First-principles data

When Ra₄ZrTi₂SnO₁₂ (R3m) is calculated with G0W0 from r2SCAN, with spin-orbit coupling where it matters, averaged at 300 K, over all directions, the ⟨mh*⟩ (G₀W₀) is 1.14 m₀.